{"formula": "AlN (aluminum nitride)", "sg": "Pm-3n, #223", "xc": "r2SCAN", "shear modulus [GPa]": 81, "Young's modulus [GPa]": 210, "observed": "AlN (P63mc): shear modulus 130.8 GPa, Young's modulus 320 GPa (ceramic, 170 W/m/K grade substrate)"}
{"formula": "AlGaZn3", "sg": "P63mc, #186", "xc": "r2SCAN", "nearest neighbours (Zn–Zn) [Å]": 2.68, "nearest neighbours (Zn–Al) [Å]": 2.74, "nearest neighbours (Zn–Ga) [Å]": 2.79}